First-principles data

## HfV2O7 (Pa-3)
r2SCAN results
ion-clamped dielectric constant: 3.77
ionic dielectric constant: 10.7
real part of the refractive index: 1.94
linear birefringence: 0.000
below-gap reflectance: 0.102
electronic polarizability volume: 20.0 Å³ per formula unit

## orthorhombic FeLi$_{3}$Na$_{2}$O$_{4}$ (#58)
r²SCAN+U and HSE06 results
ion-clamped dielectric constant: 2.94
ionic dielectric constant: 6.97
real part of the refractive index: 1.71
linear birefringence: 0.022
below-gap reflectance: 0.069
electronic polarizability volume: 10.0 Å³ per formula unit

## monoclinic HfPbS$_{4}$Tl$_{2}$ (#15)
r²SCAN and r²SCAN+rVV10 results
ion-clamped dielectric constant: 9.01
ionic dielectric constant: 24.5
real part of the refractive index: 3.00
linear birefringence: 0.092
below-gap reflectance: 0.250
electronic polarizability volume: 35.1 Å³ per formula unit

## rhombohedral B$_{4}$BiGa$_{3}$O$_{12}$ (#155)
HSE06 results
ion-clamped dielectric constant: 3.58
real part of the refractive index: 1.89
linear birefringence: 0.094
below-gap reflectance: 0.095
electronic polarizability volume: 21.6 Å³ per formula unit

## rhombohedral BaO$_{3}$Te (#161)
r2SCAN results
ion-clamped dielectric constant: 4.03
frequency of the lowest-lying optic mode at the zone centre: 58 1/cm
highest phonon frequency at Γ with the non-analytical term correction: 734 1/cm
mean polar phonon frequency: 116 1/cm

## orthorhombic AgCsF$_{5}$ (#71)
r²SCAN shifted to the HSE06 gap results
ion-clamped dielectric constant: 18.1
zero-frequency electronic birefringence Δn(0): 5.070
birefringence value (Δn) at λ = 589 nm: 1.758
energy at which direct absorption first reaches 1 per micrometre: 1.43 eV
theoretical excess of the optical onset over the energy gap: 0.06 eV

## BiS2 (C2/m)
r²SCAN and r²SCAN+rVV10 results
ion-clamped dielectric constant: 8.90
ionic dielectric constant: 30.4
real part of the refractive index: 2.98
linear birefringence: 0.640
below-gap reflectance: 0.248
electronic polarizability volume: 13.8 Å³ per formula unit

## monoclinic EuI$_{2}$
r²SCAN+rVV10 and HSE06 results
ion-clamped dielectric constant: 4.10
ionic dielectric constant: 3.57
real part of the refractive index: 2.02
linear birefringence: 0.044
below-gap reflectance: 0.115
electronic polarizability volume: 14.5 Å³ per formula unit

## SrIrTeO6 (P312)
r²SCAN and HSE06 results
ion-clamped dielectric constant: 4.01
ionic dielectric constant: 5.43
real part of the refractive index: 2.00
linear birefringence: 0.411
below-gap reflectance: 0.111
electronic polarizability volume: 15.3 Å³ per formula unit

## triclinic CuH$_{12}$N$_{2}$O$_{6}$Sn (#2)
r²SCAN+rVV10 and HSE06 results
ion-clamped dielectric constant: 2.80
ionic dielectric constant: 3.53
real part of the refractive index: 1.67
linear birefringence: 0.070
below-gap reflectance: 0.064
electronic polarizability volume: 14.9 Å³ per formula unit

## spinel CuInS$_{4}$Sn (#74)
r2SCAN results
ion-clamped dielectric constant: 8.92
ionic dielectric constant: 5.22
real part of the refractive index: 2.99
linear birefringence: 0.069
below-gap reflectance: 0.248
electronic polarizability volume: 25.2 Å³ per formula unit

## monoclinic Ba$_{2}$CaSr$_{3}$Te$_{6}$ (#12)
r²SCAN and r²SCAN+rVV10 results
ion-clamped dielectric constant: 5.49
ionic dielectric constant: 5.80
real part of the refractive index: 2.34
linear birefringence: 0.004
below-gap reflectance: 0.161
electronic polarizability volume: 65.8 Å³ per formula unit

## monoclinic N$_{10}$Si$_{7}$Sr (#7)
HSE06 results
ion-clamped dielectric constant: 3.85
real part of the refractive index: 1.96
linear birefringence: 0.017
below-gap reflectance: 0.105
electronic polarizability volume: 24.7 Å³ per formula unit

## C10H20CaN2O8S2 (P-1)
HSE06 results
ion-clamped dielectric constant: 2.44
real part of the refractive index: 1.56
linear birefringence: 0.122
below-gap reflectance: 0.048
electronic polarizability volume: 30.0 Å³ per formula unit

## monoclinic Ag$_{3}$P$_{2}$S$_{8}$Y (#15)
HSE06 results
ion-clamped dielectric constant: 5.28
real part of the refractive index: 2.30
linear birefringence: 0.148
below-gap reflectance: 0.155
electronic polarizability volume: 43.8 Å³ per formula unit

## orthorhombic FeO$_{7}$SbY$_{2}$ (#74)
r²SCAN+U and HSE06 results
ion-clamped dielectric constant: 4.20
ionic dielectric constant: 17.6
real part of the refractive index: 2.05
linear birefringence: 0.077
below-gap reflectance: 0.118
electronic polarizability volume: 16.5 Å³ per formula unit